When LaAsO$_{3}$ (P2$_{1}$/m) is calculated with r2SCAN meta-GGA, the rms displacement at 298 K (La, a) is 0.074 Å, the rms displacement at 298 K (La, b) is 0.088 Å, the rms displacement at 298 K (La, c) is 0.078 Å, the rms displacement at 298 K (As, a) is 0.068 Å, the rms displacement at 298 K (As, b) is 0.082 Å and the rms displacement at 298 K (As, c) is 0.070 Å.
When YHfSn (P4/nmm) is calculated with r2SCAN meta-GGA, the permittivity at 633 nm (ε1) is 4.5 and the permittivity at 633 nm (ε2) is 19.
When C6H14Cl4N2Pd (P-1) is calculated with HSE06 hybrid DFT, the computed band gap is 3.2 eV.
When GdPS (Pnma) (at 300 kelvin) is calculated with r2SCAN meta-GGA, the lattice thermal conductivity (a) is 6.9 W/(m K), the lattice thermal conductivity (b) is 8.7 W/(m K) and the lattice thermal conductivity (c) is 3.4 W/(m K).
We ran r2SCAN and r2SCAN+rVV10 on P-copper tungsten sulfide and found that its largest Pockels coefficient is 1.27 pm/V, its largest n3r is 16.3 pm/V and its largest n3r over the permittivity along the field is 2.64 pm/V.
When the (10-10) surface of Cs2LiCrBr6 (P-3m1) (6.4 Å film) is calculated with r2SCAN meta-GGA, the net magnetic moment is 0.3 μB/atom.
When wurtzite manganese monoxide is calculated with r2SCAN+U shifted to the HSE06 gap, the computed onset above band gap is 0.13 eV, the onset of direct absorption at 10 per μm is 4.99 eV, the direct absorption at 589 nm is 1.0 per μm and the efficiency of an ideal solar cell 0.5 μm thick by direct absorption is 17.9 %.
We ran r2SCAN+rVV10 on Hg₃USe₂Cl₆ (C2/m, monoclinic) and found that its field gradient Vzz (Se) is -23.2 ×10²¹ V/m² and its field gradient's asymmetry (Se) is 0.56.
We ran r2SCAN meta-GGA on ScPtAl$_{4}$ (Cmcm) and found that its reflectance (450 nm) is 62 %, its reflectance (550 nm) is 59 %, its reflectance (633 nm) is 60 % and its reflectance (650 nm) is 60 %.
We ran r2SCAN+rVV10 on TiPtS2Se2 (P-3m1) (on the lattice of TiSnS2Se2) and found that its mean distance to the nearest neighbour is 2.490 Å and its mean distance from the Pt site to its 6 nearest neighbours is 2.500 Å.
We ran HSE06 hybrid DFT on AuCl (I41/amd) and found that its electronic permittivity is 4.86, its refractive index is 2.20, its birefringence is 0.025, its reflectance below the gap is 0.141 and its electronic polarisability is 6.52 Å³ per formula unit.
When Cs$_{2}$AgPu$_{3}$O$_{12}$ (R$\bar{3}$m) is calculated with r2SCAN meta-GGA, the electron mass (in the ab plane) is 1.4 m_e.
When YZnAsO (P4/nmm) is calculated with r2SCAN shifted to the HSE06 gap, the refractive index at 589 nm (across c) is 3.51 and the refractive index at 589 nm (along c) is 3.16.
We ran r2SCAN meta-GGA on BaCaZn4 (Immm) and found that its width of hyperbolic range is 0.00 eV and its mean interband ε2 from 800 to 2500 nm is 37.
We ran DFT (PBEsol) on Ag$_{2}$HgCl$_{2}$Br$_{2}$ (C2) and found that its lowest optical phonon at the zone centre (negative if imaginary) is 20.57 cm⁻¹.
When SrLaCuTe$_{2}$S (Cmcm) is calculated with r2SCAN+rVV10, the rms displacement at 298 K (Sr, a) is 0.101 Å, the rms displacement at 298 K (Sr, b) is 0.108 Å, the rms displacement at 298 K (Sr, c) is 0.129 Å, the rms displacement at 298 K (La, a) is 0.085 Å, the rms displacement at 298 K (La, b) is 0.101 Å and the rms displacement at 298 K (La, c) is 0.090 Å.
When C$_{17}$H$_{16}$N$_{2}$O (P1) is calculated with r2SCAN+rVV10, the electrons per atom (filled shells, C 2p) is 2.8, the band centre from the valence band top (filled shells, C 2p) is -4.44 eV, the electrons per atom (filled shells, H 1s) is 0.7, the band centre from the valence band top (filled shells, H 1s) is -5.43 eV, the electrons per atom (filled shells, O 2p) is 4.8 and the band centre from the valence band top (filled shells, O 2p) is -3.44 eV.
When Bi$_{24}$V$_{2}$O$_{41}$ (P222) is calculated with r2SCAN meta-GGA, the elastic constant (C11) is 108 GPa, the elastic constant (C12) is 32.8 GPa, the elastic constant (C13) is 26.8 GPa, the elastic constant (C22) is 123 GPa, the elastic constant (C23) is 26.0 GPa and the elastic constant (C33) is 107 GPa.
When Mg$_{24}$Zn$_{4}$CrV$_{3}$O$_{32}$ (Fmmm) is calculated with r2SCAN+U, the shear modulus is 111 GPa and the Young's modulus is 273 GPa.
We ran r2SCAN meta-GGA on ErCuPb (P6$_{3}$mc) and found that its states at the Fermi level per eV per atom of its element (Er 5d) is 0.22, its states at the Fermi level per eV per atom of its element (Cu 3d) is 0.033, its states at the Fermi level per eV per atom of its element (Pb 6s) is 0.003 and its states at the Fermi level per eV per atom of its element (Pb 6p) is 0.073.
When K$_{2}$MnSe$_{2}$ (Ibam) is calculated with r2SCAN+rVV10 (remark: without LO-TO splitting), the highest zone-center phonon frequency is 237 cm-1.
When Sm-type yttrium is calculated with r2SCAN meta-GGA, the plasma frequency is 2.68 eV, the rms Fermi velocity is 3.46 ×10⁵ m/s, the resistivity times mean free path is 24.2 ×10⁻¹⁶ Ω m², the lowest plasma frequency is 1.44 eV, the highest plasma frequency is 3.13 eV and the resistivity times mean free path along best axis is 18.0 ×10⁻¹⁶ Ω m².
When Ca$_{4}$P$_{2}$O(001) covered by Pd(100) is calculated with r2SCAN+rVV10, the shortest distance across is 2.48 Å and the interface dipole is 2.47 eV.
When β-sodium ferrite (at 300 kelvin) is calculated with r2SCAN+U, the median free path (heat carriers) is 42 nm, the median speed (heat carriers) is 2.8 km/s and the median lifetime (heat carriers) is 13 ps.